Simulation summary

At the r²SCAN level, Bi3MnS6 in P21/m shows a sizes of spin moments (with spin-orbit coupling, Mn) of 3.64 μB.
According to r²SCAN, HfTiAu6 in C2/m has a sizes of spin moments (with spin-orbit coupling, Ti) of 0.63 μB.
At the r2SCAN+rVV10 level, CsScAmSe5 in Cmcm shows a sizes of spin moments (with spin-orbit coupling, Am) of 5.54 μB.
At the r2SCAN+U+rVV10 level, RbMnI2Cl in P4/mmm shows a sizes of spin moments (with spin-orbit coupling, Mn) of 4.40 μB.
At the r²SCAN level, K4ZnPu3O12 in Im-3m shows a sizes of spin moments (with spin-orbit coupling, Pu) of 1.84 μB and a net spin moment (with spin-orbit coupling) of 5.65 μB per formula unit.
According to r2SCAN+U, Li2Fe3PtO8 in R-3m has a sizes of spin moments (with spin-orbit coupling, Fe) of 3.90 μB, a sizes of spin moments (with spin-orbit coupling, O) of 0.17 μB and a net spin moment (with spin-orbit coupling) of 14.04 μB per formula unit.
At the r2SCAN+rVV10 level, Cs2PtO2 in I4/mmm shows a sizes of spin moments (with spin-orbit coupling, Pt) of 0.67 μB and a sizes of spin moments (with spin-orbit coupling, O) of 0.44 μB.
At the r2SCAN+U+rVV10 level, Na2MnI2Cl2 in C2/m shows a sizes of spin moments (with spin-orbit coupling, Mn) of 4.42 μB.
At the r2SCAN+U level, LaMgMnSnO6 in Pc shows a sizes of spin moments (with spin-orbit coupling, Mn) of 3.29 μB.
According to r2SCAN+U, PbNiAtO6 in P312 has a sizes of spin moments (with spin-orbit coupling, Ni) of 1.69 μB.
At the r²SCAN level, YbHgF4 in P4/mmm shows a sizes of spin moments (with spin-orbit coupling, Yb) of 0.61 μB and a net spin moment (with spin-orbit coupling) of 0.63 μB per formula unit.
At the r2SCAN+rVV10 level, KMnThSe4 in P21/m shows a sizes of spin moments (with spin-orbit coupling, Mn) of 3.93 μB.